Calculated properties

r²SCAN run on holmium dodecaboride(110) slab [Fm-3m], a half-occupied layer of HoB2 termination above 5 B finished: specific surface energy = 2.7 J m-2
HSE06 run on Bi3Te2Se2 [C2/m], (110) surface, 12.5 Å film (remark: doubtful: it includes the strain energy of another functional's geometry) finished: specific surface energy = 0.2 J m-2
r2SCAN+U run on Ni5GeO4(BO3)2 [Pmc21], (100) surface finished: specific surface energy = 1.1 J m-2
r2SCAN+rVV10 run on wurtzite indium arsenide(21-30) slab finished: specific surface energy = 0.6 J m-2; vs observed: InAs (F-43m): surface energy = 0.43 J/m² (single crystal, (110) face, indentation)
r²SCAN run on barium monosilicide(001) slab [Cmcm], BaSi termination above BaSi finished: specific surface energy = 0.5 J m-2
r²SCAN run on lithium oxide(10-12) slab [P-62m] finished: specific surface energy = 0.9 J m-2
r2SCAN+rVV10 run on KSn(C2O4)F(100) slab [P2_1/c], Sn termination above O finished: specific surface energy = 0.2 J m-2
r²SCAN run on Sc3SeS2(001) slab [Immm], film thickness 22.2 Å finished: specific surface energy = 1.3 J m-2
r²SCAN run on K3AlO3 (potassium aluminum oxide) [C2/m], (001) surface plane finished: specific surface energy = 0.6 J m-2
r²SCAN run on half-Heusler ScNiBi(110) slab, film thickness 6.5 Å finished: specific surface energy = 1.3 J m-2
HSE03 run on Ti4Ru [R-3m], (10-10) surface, 8.9 Å film (remark: doubtful: it includes the strain energy of another functional's geometry) finished: specific surface energy = 2.5 J m-2
PBEsol run on Ti2Ta2Nb2C3 [C2/m], (001) surface, 21.7 Å film finished: specific surface energy = 2.7 J m-2